{"formula": "monoclinic Au2MgF8", "sg": "P2_1/c", "case": "sulfur substituting for fluorine, 4e Wyckoff site, (x, y, z) = (0.43, 0.7, 0.28)", "xc": "r²SCAN with HSE06 band edges", "no-phonon line energy for hole trapping by the defect in charge state -1 [eV]": 3.58, "lattice relaxation energy for hole capture by the -1 charge state [eV]": 0.86, "average phonon energy for hole capture in charge state -1 [meV]": 32, "lower bound on the Huang–Rhys factor S for hole capture in charge state -1": 26.7, "ΔE_b (classical, nonradiative hole capture, q = -1) [eV]": 2.15, "vertical emission energy for radiative hole capture by the -1 state [eV]": 2.72}
{"formula": "La2Mn2Ge2N", "sg": "C2/m", "xc": "r2SCAN", "bulk modulus B_0 [GPa]": 82}
{"formula": "hexagonal RhZr3Sc3Te2", "sg": "P-62m", "xc": "r2SCAN", "width of the energy range where the principal components of Re ε differ in sign [eV]": 0.00, "average interband ε₂ between 800 and 2500 nm": 37}
{"formula": "trigonal Au3Cu8Sc", "sg": "P3m1", "xc": "r2SCAN", "atomic volume [Å³ per atom]": 14}
{"formula": "alpha-Al2O3", "sg": "R-3c", "case": "Ge on Al's site next to Hf on Al's site", "xc": "r2SCAN", "remark": "some electrons of Ge_Al–Hf_Al(-4) may be the host's own; Ge_Al–Hf_Al(-4) may not be converged; the host may rearrange around Ge_Al–Hf_Al(-4)", "trap level E_t − E_v (−2/−4) [eV]": 7.32}
{"formula": "rhombohedral FeNaO3", "sg": "R-3", "xc": "r²SCAN+U", "m* of holes parallel to the (001) plane [m₀]": 2.1, "effective mass of holes in the c direction [m₀]": 48}
{"formula": "orthorhombic AgCrSe2O6", "sg": "Pna2_1", "xc": "HSE06", "magnitude of the largest Cr magnetic moment within atomic spheres [Bohr magnetons]": 2.46}
{"formula": "2H-silicon", "case": "substitutional phosphorus atom, at the allowed chemical potentials that minimize its formation energy", "xc": "r²SCAN with HSE06 band edges", "defect formation enthalpy with the Fermi energy at midgap [eV]": 0.42}
{"formula": "rhombohedral Sc4Ca6Li2O11", "sg": "R-3m", "xc": "r2SCAN", "density ρ [g cm⁻³]": 3.36, "decomposition energy ΔE_d (compound minus competing phases) [meV atom⁻¹]": 113, "cohesive energy E_c [eV per atom]": 5.72, "density of states at the Fermi level [per eV per atom]": 0.26}
{"formula": "wurtzite boron phosphide", "case": "hydrogen at an interstitial site, at the allowed chemical potentials that minimize its formation energy", "xc": "r²SCAN with HSE06 band edges", "remark": "further charges may be stable", "defect formation energy of the +1 charge state for E_F at the valence band edge [eV]": 2.71, "defect formation energy of the 0 charge state for E_F at the valence band edge [eV]": 3.47, "defect formation energy of the -1 charge state for E_F at the valence band edge [eV]": 4.21}
{"formula": "monoclinic NiCuLi2F6", "sg": "P2_1/c", "xc": "r²SCAN+U", "principal component of the electric field gradient at the lithium site [×10²¹ V/m²]": -0.112, "EFG asymmetry (Li)": 0.66, "unsigned quadrupole coupling constant (QCC) of Li [MHz]": 0.108, "highest pure quadrupole resonance frequency of lithium [MHz]": 0.058, "principal component of the electric field gradient at the copper site [×10²¹ V/m²]": -22.9, "EFG asymmetry (Cu)": 0.33}
{"formula": "triclinic In4Pb3O12", "sg": "P-1", "xc": "r²SCAN+rVV10", "density ρ [g cm⁻³]": 8.64, "decomposition energy ΔE_d (compound minus competing phases) [meV atom⁻¹]": 5, "cohesive energy E_c [eV per atom]": 4.33}
{"formula": "rhombohedral Bi2MnTe4 (manganese bismuth telluride)", "sg": "R-3m", "xc": "r²SCAN+rVV10", "Te 5s-band center vs. VBM (occupied states) [eV]": -10.96, "Te 5p orbital occupancy per atom": 4.5, "Te 5p-band center vs. VBM (occupied states) [eV]": -2.55}
{"formula": "Ir3Mo gate on HfO2", "xc": "r²SCAN with HSE06 band edges", "remark": "a learned potential made the glass; doubtful", "E_F − E_v at the interface [eV]": 3.28}
{"formula": "orthorhombic MnLiP3O9", "sg": "P2_12_12_1", "xc": "r²SCAN+U and HSE06", "max. thickness-shear k² [%]": 0.4, "maximum e_31,f [C m⁻²]": 0.11, "maximum piezoelectric energy-harvesting figure of merit (FOM) [GPa]": 0.24}
{"formula": "orthorhombic ZnLa2O4", "sg": "Pnma", "case": "temp. 600 K", "xc": "r2SCAN", "upper cut-off frequency enclosing 50% of the integrated spectral thermal conductivity κ(ω) [cm⁻¹]": 40, "upper cut-off frequency enclosing 90% of the integrated spectral thermal conductivity κ(ω) [cm⁻¹]": 129}
{"formula": "orthorhombic HfLa2O5", "sg": "Pnma", "xc": "r2SCAN", "phonon free energy F_ph(50 K) [meV atom⁻¹]": 53, "phonon free energy F_ph(100 K) [meV atom⁻¹]": 51, "phonon free energy F_ph(200 K) [meV atom⁻¹]": 38, "phonon free energy F_ph(298 K) [meV atom⁻¹]": 17, "phonon free energy F_ph(600 K) [meV atom⁻¹]": -86, "phonon free energy F_ph(1000 K) [meV atom⁻¹]": -280}
{"formula": "CoPO4", "sg": "Pnma", "xc": "r²SCAN+U and HSE06", "low-frequency dielectric constant": 14}
{"formula": "Mg3Hf2TiN6", "sg": "C2/m", "xc": "r²SCAN+SOC", "VB spin splitting [meV]": 0.00, "valence-band spin-splitting constant [eV Å]": 0.00, "conduction-band spin splitting Δ_c [meV]": 0.00, "spin-splitting parameter α of the conduction band [eV Å]": 0.00}
{"formula": "orthorhombic ZnRuMg2", "sg": "Imm2", "xc": "r2SCAN", "Ru 4d orbital occupancy per atom": 8.2, "E_F-referenced center of mass of the occupied Ru 4d partial DOS [eV]": -1.48, "Zn 3d orbital occupancy per atom": 10, "E_F-referenced center of mass of the occupied Zn 3d partial DOS [eV]": -7.15}
{"formula": "tetragonal Co6MoNb", "sg": "P4/mmm", "xc": "r2SCAN", "density ρ [g cm⁻³]": 9.519, "average distance from each atom to its closest neighbor [Å]": 2.526, "lattice parameter a [Å]": 3.634, "unit-cell edge length c [Å]": 7.164, "⟨d⟩ from the Co site to its 12 NNs [Å]": 2.558}
{"formula": "rhombohedral BiCd2YO6", "sg": "R3", "xc": "PBEsol", "m_e* [m₀]": 0.25}
{"formula": "cubic Ni3Zr3Sb4", "sg": "I-43d", "xc": "r2SCAN", "principal component of the electric field gradient at the zirconium site [×10²¹ V/m²]": 4.54, "EFG asymmetry (Zr)": 0.00, "unsigned quadrupole coupling constant (QCC) of Zr [MHz]": 19.3, "highest pure quadrupole resonance frequency of zirconium [MHz]": 5.79, "principal component of the electric field gradient at the nickel site [×10²¹ V/m²]": 1.77, "EFG asymmetry (Ni)": 0.00}
{"formula": "rhombohedral BaHf4P6O24", "sg": "R-3", "xc": "r2SCAN", "shortest P–O distance [Å]": 1.52, "shortest Hf–O distance [Å]": 2.02, "shortest Ba–O distance [Å]": 2.75}